{"compound": "PdTiTeO₆", "space_group": "#163", "method": "r2SCAN meta-GGA", "unit cell volume (18 atoms) [Å³]": 211.5}
{"compound": "Cd₄Be₃SeTe₆", "space_group": "#160", "method": "GGA-PBE", "cell volume V (hexagonal axes, 42 atoms) [Å³]": 1234}
{"compound": "LiNO3", "space_group": "R3m", "method": "GGA-PBE", "volume of the conventional unit cell (hexagonal axes) [Å³]": 189.1, "number of atoms in the cell": 15, "volume per atom [Å³]": 12.61}
{"compound": "half-Heusler MgCuSb", "space_group": "F-43m", "method": "r2SCAN meta-GGA", "unit-cell volume [Å³]": 237.1, "number of atoms in the cell": 12, "volume per atom [Å³]": 19.76}
{"compound": "Na₄Au₂PSb", "space_group": "#38", "method": "r2SCAN meta-GGA", "unit cell volume [Å³]": 377.3, "number of formula units Z": 2}
{"compound": "Li₂Ba₂SbBi", "space_group": "#187", "method": "GGA-PBEsol", "cell volume V [Å³]": 188.4, "number of formula units Z": 1}
{"compound": "Sc₃RuCoAl₃Ga", "space_group": "#174", "method": "GGA-PBEsol", "unit cell volume [Å³]": 146.9, "number of formula units Z": 1}
{"compound": "ZnSe", "method": "r2SCAN meta-GGA", "unit-cell volume [Å³]": 181.8, "number of atoms in the cell": 8, "volume per atom [Å³]": 22.72}
{"compound": "AgBiOSe", "space_group": "#129", "method": "MACE-MPA-0+D3(BJ) (machine-learned potential)", "unit cell volume (Z = 2) [Å³]": 149.3}
{"compound": "TiNb2", "space_group": "P-3m1", "method": "DFT-LDA", "unit-cell volume [Å³]": 50.66, "number of atoms in the cell": 3}
{"compound": "TiNb2C2", "space_group": "Immm", "method": "r2SCAN+rVV10", "volume of the conventional unit cell [Å³]": 128.2, "number of atoms in the cell": 10}
{"compound": "Cd₄Se₃S", "space_group": "#221", "method": "GGA-PBEsol", "unit cell volume [Å³]": 172.5, "number of formula units Z": 1}
{"compound": "Li₂RhInO₄", "space_group": "#164", "method": "MACE-MPA-0 (machine-learned potential)", "volume of the conventional unit cell (8 atoms) [Å³]": 105.2}
{"compound": "Cu₃Al₅", "space_group": "#47", "method": "EAM (force field)", "volume of the unit cell [Å³]": 120.6, "number of atoms in the cell": 8, "volume per atom [Å³]": 15.07}
{"compound": "LaPd₄Ge₂", "space_group": "#136", "method": "GGA-PBEsol", "unit cell volume (Z = 2) [Å³]": 241.4}
{"compound": "CuZn₇", "space_group": "#166", "method": "GGA-PBEsol", "cell volume V (hexagonal axes) [Å³]": 326.5, "number of atoms in the cell": 24}
{"compound": "LiYMgSe₃", "space_group": "#12", "method": "r2SCAN+rVV10", "unit cell volume [Å³]": 526.8, "number of formula units Z": 4}
{"compound": "Cr2FeB2", "space_group": "Cmmm", "method": "r2SCAN meta-GGA", "unit cell volume [Å³]": 90.00, "number of atoms in the cell": 10, "volume per atom [Å³]": 9.000}
{"compound": "Zr2CSb", "space_group": "P63/mmc", "method": "OFR2", "unit cell volume (8 atoms) [Å³]": 142.0}
{"compound": "Ag", "method": "PBE+SOC", "unit cell volume [Å³]": 71.92, "number of atoms in the cell": 4}
{"compound": "MoVN₂", "space_group": "#123", "method": "PET-OMAD-S (machine-learned potential)", "cell volume V (4 atoms) [Å³]": 36.97}
{"compound": "ZnAsP", "space_group": "#24", "method": "DFT-LDA", "conventional cell volume [Å³]": 227.1, "number of formula units Z": 4}
{"compound": "Zr₁₂AgAl₃", "space_group": "#123", "method": "r2SCAN meta-GGA", "conventional cell volume (Z = 1) [Å³]": 336.5}
{"compound": "CaZrSiGeO₇", "space_group": "#1", "method": "rigid-ion Morse (force field)", "volume of the conventional unit cell (11 atoms) [Å³]": 144.4}
{"compound": "CuAu-type InGaP₂", "method": "GGA-PBE", "cell volume (4 atoms) [Å³]": 94.16}
{"compound": "TiO₂", "space_group": "#62", "method": "GGA-PBE", "volume of the conventional unit cell (Z = 4) [Å³]": 204.7}
{"compound": "Pt₄TiGa₃Ge₄", "space_group": "#215", "method": "GGA-PBEsol", "volume of the unit cell [Å³]": 210.6, "number of atoms in the cell": 12}
{"compound": "La₄Sn₂O", "space_group": "#139", "method": "r2SCAN meta-GGA", "conventional cell volume [Å³]": 418.0, "number of formula units Z": 2}
{"compound": "CoAl₂", "space_group": "#225", "method": "EAM (force field)", "volume of the unit cell [Å³]": 201.5, "number of formula units Z": 4}
{"compound": "TaCu", "space_group": "#221", "method": "GGA-PBEsol", "volume of the unit cell [Å³]": 29.30, "number of atoms in the cell": 2, "volume per atom [Å³]": 14.65}
{"compound": "metacinnabar (HgS)", "method": "r2SCAN meta-GGA", "volume of the conventional unit cell [Å³]": 208.4, "number of atoms in the cell": 8}
{"compound": "CaTbAl₄", "space_group": "#166", "method": "BEEF-vdW", "unit cell volume (hexagonal axes, Z = 6) [Å³]": 745.6}